Compound; Space group; Method; Average distance between Au and its 12 nearest neighbours [Å]
Au₂V; C2/m, monoclinic; r²SCAN; 2.854